First-principles data

formula; space group; theory; remark; net magnetic moment [μB/formula unit]
HgBeTe2; I-42d; r2SCAN; -; 0.00
Rb2Sn2O3; R-3m; rev-vdW-DF2; -; 0.00
tetragonal Zn4O3S; I-42m, No. 121; r2SCAN; -; 0.00
tetragonal ScTiCo4Al2; P4/mmm, No. 123; r2SCAN+SOC; other calculations of this phase find no net moment; 1.00
trigonal CuZrF6 (copper(II) hexafluorozirconate); P-3, No. 147; mBEEF; another spin order may be lower; 1.00
BaCr10O15; Cmce; r2SCAN+U; -; 0.00
triclinic Ni2ScMoO6; P1, No. 1; r2SCAN+U; -; 1.0
hexagonal RbNaNb2Se4; P63/mmc, No. 194; r2SCAN+rVV10; -; 0.00
Zr4FeSi; P4/mcc; r2SCAN; -; 0.83
hexagonal Sc3Co2NiSn3; P-62m, No. 189; r2SCAN; -; 0.00
rhombohedral NiCoMn2O6; R3, No. 146; r2SCAN+U; -; 1.0
B3 aluminium phosphide; -; r2SCAN+rVV10; -; 0.00
Ti2CrN3; P-3m1; LDA; another spin order may be lower; 2.09
hexagonal FeN (iron mononitride); P63mc, No. 186; r2SCAN; -; 0.00
orthorhombic Sr2ThO4; Pbam, No. 55; r2SCAN; -; 0.00
orthorhombic KNi2ZnF7; Imma, No. 74; r2SCAN; -; 0.00
monoclinic Tl2CdNpCl8; P2/m, No. 10; r2SCAN+rVV10; -; 3.0
orthorhombic KCuMnSe2; Cccm, No. 66; r2SCAN+rVV10; -; 0.00
orthorhombic VPd4Au3; Fmmm, No. 69; MS1; -; 0.00
Mn5Ni7Cu4Ge4; C2; r2SCAN; -; 21.70
double perovskite Ba2AgIO6; -; r2SCAN+rVV10; -; 0.00
monoclinic FeBi2SnO6; Cm, No. 8; LDA; not the ground state; 4.10
orthorhombic PbCuHgO4; Imma, No. 74; r2SCAN; -; 0.00
monoclinic BaLa2O4; P2/m, No. 10; r2SCAN; -; 0.00
CsHBrCl; Ima2; r2SCAN+rVV10; -; 0.00
Co2Pd2Pt3; Imm2; HSE06; another spin order may be lower; 6.06
trigonal Co5Pt2Cu; P3m1, No. 156; PBE; another spin order may be lower; 8.90
MoPt; Pmma; r2SCAN; -; 0.00
tetragonal RbMgBr3; P4/mbm, No. 127; r2SCAN; -; 0.00
rhombohedral Rh2ZnTe; R-3m, No. 166; r2SCAN; -; 0.00
cubic ScHfMn4; F-43m, No. 216; r2SCAN; -; 0.00
trigonal Fe3Co3Ni4; P3m1, No. 156; PBEsol; another spin order may be lower; 14.13